Simulation summary

vdW-DF-C09 run on trigonal Ir3Ru3Ti2 (P-3m1) finished: calculated bandgap = 0.0 eV
optB88-vdW run on orthorhombic gold monoiodide (Cmme) finished: calculated bandgap = 1.0 eV